Calculated properties

crystal; space group; method; remark; result
Al2CoV9; P-3c1, No. 165; r²SCAN; the magnetic order is undecided; net magnetization 0.1 μ_B/atom
Ca2LaSbN; P4/mmm; r²SCAN; -; "λ_dip (reflectance) 710 nm; reflectance at the dip 12 %"
TaMoPtNi; Pmmm; PET-OMat-S (machine-learned potential); -; min. optical phonon freq. at Γ (imag. as negative) 110.3 1/cm
Rb2PbCd2Te4; C2/m; PBEsol; -; "min. optical phonon freq. at Γ (imag. as negative) 32.20 1/cm; average high-frequency dielectric constant 7.802; long-wavelength index of refraction (isotropic average) 2.793"